Task: estimate the r²SCAN with HSE06 band edges result for the La self-interstitial in monoclinic AgLa3O6 (P2/m) (in equilibrium with the host's decomposition products) (remark: further charges may be stable).
Answer: formation energy with Fermi level in mid gap 1.50 eV

Task: estimate the MS2 result for an As-on-Sb substitution (site 1 of 2) in tetragonal BiSb5Sc8 (I-4) (site fraction 1/10).
Answer: density of states within about 0.4 eV of the Fermi level 0.929 states/eV per atom

Q: What does DFT (r2SCAN) give for the (010) surface of monoclinic Ge3Yb2Zn3 (C2/m) (Ge3Yb2Zn3 termination above Ge3Yb2Zn3)?
A: The work function is 4.0 eV.

Q: What does SevenNet-0+D3(BJ) (machine-learned potential) give for SiSbH (P3m1)?
A: The lowest optical phonon at the zone centre (negative if imaginary) is 262.7 cm⁻¹.

Q: What does DFT (r2SCAN) give for tetragonal CoTaY (P4/nmm)?
A: The electrons per atom (filled shells, Y 4d) is 2.1, the band centre from the Fermi level (filled shells, Y 4d) is -1.60 eV, the electrons per atom (filled shells, Ta 5d) is 4.1, the band centre from the Fermi level (filled shells, Ta 5d) is -2.31 eV, the electrons per atom (filled shells, Co 3d) is 7.9 and the band centre from the Fermi level (filled shells, Co 3d) is -1.97 eV.

Q: What does PBEsol+U give for rhombohedral F6NiSn (R-3)?
A: The static dielectric constant is 5.

Task: estimate the DFT (r2SCAN) result for orthorhombic FeMnMo (Imma).
Answer: resistivity times mean free path along worst axis 14.2 ×10⁻¹⁶ Ω m² and spin polarisation of current 26 %

Q: What does DFT (r2SCAN) give for LaPdAu4 (P-6m2)?
A: The elastic constant (C11) is 180 GPa, the elastic constant (C12) is 106 GPa, the elastic constant (C13) is 92.3 GPa, the elastic constant (C33) is 200 GPa and the elastic constant (C44) is 22.9 GPa.

Task: estimate the r²SCAN+rVV10 with HSE06 band edges result for a Sn-on-Sb substitution in monoclinic S3SbY (P2_1/m).
Answer: transition level above valence band (+1/0) 0.19 eV, transition level below conduction band (+1/0) 1.19 eV, transition level above valence band (0/-1) 0.36 eV and transition level below conduction band (0/-1) 1.02 eV

Task: estimate the DFT (r2SCAN) result for orthorhombic NiRh2Ti2 (Cmc2_1).
Answer: field gradient Vzz (Ni) 1.08 ×10²¹ V/m², field gradient's asymmetry (Ni) 0.36, quadrupole coupling size (Ni) 4.23 MHz and highest NQR line (Ni) 2.16 MHz

Q: What does r²SCAN+rVV10 give for monoclinic C9H3Cl2NO2S (C2/c)?
A: The nearest neighbours (C–H) is 1.08 Å, the nearest neighbours (C–N) is 1.31 Å, the nearest neighbours (C–C) is 1.36 Å, the nearest neighbours (C–O) is 1.36 Å, the nearest neighbours (C–S) is 1.71 Å and the nearest neighbours (C–Cl) is 1.72 Å.

Task: estimate the DFT (r2SCAN) result for tetragonal AsNb (I4_1md) (applied [100]–[001] shear of +2.25%).
Answer: energy relative to the unstrained cell 2.211 meV/atom and shear stress 1.860 GPa

Q: What does r²SCAN+rVV10 with HSE06 band edges give for the Te self-interstitial in orthorhombic KNaTe (Pnma) (growth conditions giving the lowest defect formation energy)?
A: The formation energy with Fermi level in mid gap is 1.38 eV.

Task: estimate the DFT (r2SCAN) result for Li2Mg2RhPdZn2 (P-4m2).
Answer: interband ε2 (3 eV) 6.7 and interband ε2 (5 eV) 3.6

Task: estimate the DFT (r2SCAN) result for orthorhombic As2Zr (Pnma).
Answer: formation energy -1.0 eV per atom

Q: What does DFT (r2SCAN) give for orthorhombic AuCrSe3Sn (Cmcm) (300 K)?
A: The frequency below which heat is carried (50%) is 28 cm-1 and the frequency below which heat is carried (90%) is 109 cm-1.